Simulation summary

Task: estimate the PET-MAD-S 1.6 (machine-learned potential) result for rhombohedral MgCd5SSe5 in R3.
Answer: frequency of the lowest Γ-point optical mode (negative values denote imaginary frequencies) 36.90 cm^-1

Q: What does r2SCAN+rVV10+SOC give for orthorhombic GaCuSeTe in I212121 (biaxial ε∥ = +0.8%, (100) plane)?
A: The volume per atom is 24.3 A^3/atom.

Task: estimate the r2SCAN result for tetragonal Pd12La4P in I4mm.
Answer: density of electronic states at εF 0.22 per eV per atom

Q: What does HSE06 give for the (001) face of monoclinic U2Rb2O7 in P21/c (terminated by a half-occupied layer of O over O and O, from the bulk band edges)?
A: The surface ionization potential is 6.01 eV.

Task: estimate the r2SCAN result for the (021) surface of La3Co2Ga3 in Cmcm.
Answer: surface energy σ 0.96 J/m^2

Task: estimate the HSE06 result for cubic CuZn3S4 in P-43m (remark: doubtful: it includes the strain energy of another functional's geometry).
Answer: heat of formation -0.66 eV atom⁻¹

Task: estimate the r2SCAN with HSE06 band edges result for the point defect V_Ti in rutile TiO2 in P42/mnm.
Answer: number of unpaired spins in charge state +2 0.00, number of unpaired spins in charge state +1 1 and number of unpaired spins in charge state -4 0.00

Task: estimate the HSE06 with r2SCAN's spin-orbit shift result for a vertical ZrSeS/GaSe heterostructure of monolayers.
Answer: calculated energy gap of GaSe 2.98 eV and calculated energy gap of ZrSeS 1.38 eV

Task: estimate the r2SCAN result for tetragonal In2Pd2Ba in P4/nmm.
Answer: reflectivity (450 nm) 43 %, reflectivity (550 nm) 67 %, reflectivity (633 nm) 69 % and reflectivity (650 nm) 69 %

Q: What does r2SCAN give for Ca2Ni3RuSi4 in P-4m2?
A: The reflectivity (450 nm) is 48 %, the reflectivity (550 nm) is 56 %, the reflectivity (633 nm) is 61 % and the reflectivity (650 nm) is 62 %.

Q: What does r2SCAN give for kesterite SnBeCu2Se4?
A: The C11 is 95.1 GPa, the C12 is 54.4 GPa, the C13 is 54.5 GPa, the C33 is 94.3 GPa, the C44 is 41.9 GPa and the C66 is 42.4 GPa.

Q: What does PET-OMAD-S (machine-learned potential) give for hexagonal InPtZr in P63/mmc?
A: The isotropic shear modulus μ (Hill approximation) is 35.99 GPa, the Hill-averaged Young's modulus is 99.52 GPa, the elastic stiffness coefficient c11 is 200.2 GPa, the elastic stiffness coefficient c12 is 150.7 GPa, the elastic stiffness coefficient c13 is 90.59 GPa and the elastic stiffness coefficient c33 is 214.1 GPa.

Task: estimate the HSE06 result for BaCaO2 in P63/mmc.
Answer: calculated energy gap 4.28 eV

Q: What does r2SCAN give for orthorhombic PtPd4Fe3 in Pmma?
A: The heat of formation is -0.15 eV atom⁻¹.

Q: What does r2SCAN give for V12AlSn3 in Pmmm?
A: The plasma frequency is 1.24 eV, the square root of the mean-square Fermi velocity is 1.15 ×10⁵ m/s, the bulk resistivity × electron mean free path is 39.9 ×10⁻¹⁶ Ω m², the minimum plasma energy ħω_p is 1.04 eV, the Drude plasma energy (maximum over directions) is 1.44 eV and the product of bulk resistivity and mean free path (ρ0λ) along the optimal axis is 31.5 ×10⁻¹⁶ Ω m².

Q: What does r2SCAN give for Ni2SnTe in P-6m2?
A: The interband contribution to ε2 at 3 eV is 16 and the interband contribution to ε2 at 5 eV is 10.

Task: estimate the r2SCAN+U result for tetragonal TiRhCrO6 in P42nm.
Answer: avg. Bader charge (Cr) 2.06 e, avg. Bader charge (Rh) 1.74 e, avg. Bader charge (Ti) 2.41 e and avg. Bader charge (O) -1.03 e

Task: estimate the r2SCAN result for L12 Pt3Ti in Pm-3m.
Answer: (1/ρ)(dρ/dT) at 300 K 0.36 % per K, ρ(77 K) 2.4 uOhm cm, electrical resistivity ρ at 300 K of a 8 nm wire oriented along the most favourable of the three axes 50 uOhm cm, current-weighted MFP at 300 K 46 nm, Drude relaxation time at 300 K 52 fs and electronic contribution to the thermal conductivity at 300 K (Wiedemann–Franz law) 51 W/mK

Q: What does r2SCAN+SOC give for electrons in RuBi4I2 in I4/m (remark: The undoped crystal's own electrons and holes change the coefficient by 10 μV/K or more up to 10¹⁸ per cm³ at 600 K and up to 10¹⁹ at 900 K, and the second set's often at heavier doping and lower temperature too. Those values hang on the gap, and on giving electrons and holes the same relaxation time. r2SCAN usually makes a gap too narrow. HSE06 gives these bands a gap of 0.83 eV)?
A: The Seebeck coefficient α for a doping density of 1e+18/cm³ at 300 K is -506 uV/K, the Seebeck coefficient α for a doping density of 1e+19/cm³ at 300 K is -314 uV/K, the Seebeck coefficient α for a doping density of 1e+20/cm³ at 300 K is -159 uV/K and the Seebeck coefficient α for a doping density of 1e+21/cm³ at 300 K is -38 uV/K.

Q: What does r2SCAN give for orthorhombic Pd4Sr3As4 in Pmmm?
A: The ρλ product along the least favorable axis is 35.5 ×10⁻¹⁶ Ω m².

Task: estimate the PBEsol+DMFT at 600 K with a fixed double counting, paramagnetic result for tetragonal Zn4CoLa2 in P4/nmm (double counting: fixed, kelvin: 600).
Answer: Eg (DMFT, paramagnetic) 0.0 eV, DFT+DMFT mass enhancement factor 1.10, γ per formula unit (DMFT) 12.7 mJ/(mol K²), largest screened local moment along one axis from paramagnetic DMFT 0.20 μ_B and largest single-axis instantaneous local moment from dynamical mean-field theory 1.41 μ_B

Q: What does r2SCAN+rVV10 give for orthorhombic Sn2Tl2RbI7 in Imm2?
A: The volume per atom is 45.2 A^3/atom.

Q: What does HSE06 give for the (110) face of orthorhombic PtBa2O3 in Immm (terminated by O over Ba2PtO2, from the bulk band edges)?
A: The surface electron affinity χ is 2.78 eV.

Task: estimate the r2SCAN+U result for ScCoO3 perovskite.
Answer: avg. Bader charge (Co) 1.50 e, avg. Bader charge (Sc) 2.11 e and avg. Bader charge (O) -1.20 e